Calculated properties

CaLa2Zr (space group P-3m1, No. 164); PET-OMAD-S (machine-learned potential); unit-cell volume (4 atoms) 128.3 Å³; volume per atom 32.09 Å³
CsKGeCl6 (space group F-43m, No. 216); MACE-MPA-0 (machine-learned potential); unit-cell volume 1113 Å³; number of formula units Z 4
FeInTh2PO5 (space group P4/nmm, No. 129); DFT-r2SCAN; unit-cell volume 319.8 Å³; number of atoms in the cell 20
Cs3Cu2Cl5 (space group Pnma, No. 62); DFT-r2SCAN; unit-cell volume 1283 Å³; number of atoms in the cell 40
α-CsCl; DFT-HSE06; unit-cell volume 72.88 Å³; number of atoms in the cell 2
In3CrO6 (space group R-3, No. 148); r2SCAN+U+rVV10; unit-cell volume (hexagonal axes) 727.8 Å³; number of formula units Z 6
Au6InSn (space group P4/mmm, No. 123); LAK; unit-cell volume 164.4 Å³; number of formula units Z 1; volume per atom 20.55 Å³
LiAg3O2 (space group Amm2); DFT-HSE06; unit-cell volume 168.9 Å³; number of atoms in the cell 12; volume per atom 14.08 Å³
MgHfZnGa (space group Pmmm, No. 47); DFT-PBEsol; unit-cell volume (4 atoms) 68.23 Å³
La2FeAlO6 (space group C2/m); MACE-MPA-0 (machine-learned potential); unit-cell volume 237.3 Å³; number of atoms in the cell 20; volume per atom 11.87 Å³
HfZr2TiO8 (space group I-4, No. 82); PET-OMAD-S (machine-learned potential); unit-cell volume (24 atoms) 259.8 Å³
Ba2InGa3 (space group Cm, No. 8); DFT-PBEsol; unit-cell volume 316.8 Å³; number of formula units Z 2
NbCo2Si (space group Fm-3m, No. 225); MACE-MPA-0 (machine-learned potential); unit-cell volume 197.1 Å³; number of formula units Z 4
TaRuAgCu (space group Pmmm); HISS; unit-cell volume 59.12 Å³; number of atoms in the cell 4
antiperovskite Sc3InN; DFT-PBEsol; unit-cell volume 86.33 Å³; number of formula units Z 1
Ti3Te5Se (space group R3, No. 146); rVV10; unit-cell volume (hexagonal axes, Z = 3) 734.3 Å³
YAuO2 (space group P63/mmc, No. 194); r2SCANh; unit-cell volume (8 atoms) 131.3 Å³
SrGa6 (space group P4/mmm, No. 123); DFT-PBEsol; unit-cell volume 144.9 Å³; number of atoms in the cell 7
CoZn3O4 (space group Pm, No. 6); rigid-ion Morse (force field); unit-cell volume 93.70 Å³; number of atoms in the cell 8; volume per atom 11.71 Å³
YCrO3 (space group Pnma); r2SCAN+U; unit-cell volume (Z = 4) 219.0 Å³; volume per atom 10.95 Å³
Ba2Ca2Sb2Se (space group I4/mmm, No. 139); r2SCAN+rVV10; unit-cell volume (14 atoms) 513.5 Å³; volume per atom 36.68 Å³
Pt2AuZn6 (space group C2/m); DFT-PBEsol; unit-cell volume (Z = 2) 255.6 Å³; volume per atom 14.20 Å³
C16H8N2 (space group P-1, No. 2); r2SCAN+D3(BJ); unit-cell volume 262.5 Å³; number of atoms in the cell 26
BeHg3S2Se2 (space group Fmm2, No. 42); DFT-PBEsol; unit-cell volume (32 atoms) 750.9 Å³
RbInP (space group C2/m, No. 12); DFT-r2SCAN; unit-cell volume 349.6 Å³; number of atoms in the cell 12
CoPd3 (space group I4/mmm, No. 139); DFT-r2SCAN; unit-cell volume (16 atoms) 228.2 Å³; volume per atom 14.26 Å³
Zn2YSi2 (space group P4/mmm, No. 123); DFT-HSE06; unit-cell volume (5 atoms) 88.14 Å³; volume per atom 17.63 Å³
Ca3Zn2Si4 (space group C2/m, No. 12); r2SCAN+D4; unit-cell volume (18 atoms) 372.1 Å³
CsGa5S8 (space group C2/m, No. 12); MACE-MPA-0 (machine-learned potential) (remark: doubtful: it relaxed to a cell whose proportions differ from the given one's by over 8%); unit-cell volume 730.7 Å³; number of atoms in the cell 28
HfMoS3 (space group P21/m); MACE-MPA-0 (machine-learned potential); unit-cell volume 181.2 Å³; number of formula units Z 2
Ni7Ge2Si2 (space group P3m1, No. 156); DFT-r2SCAN; unit-cell volume 128.9 Å³; number of atoms in the cell 11
BaPt4In6 (space group I-42m, No. 121); DFT-r2SCAN; unit-cell volume (Z = 2) 505.8 Å³; volume per atom 22.99 Å³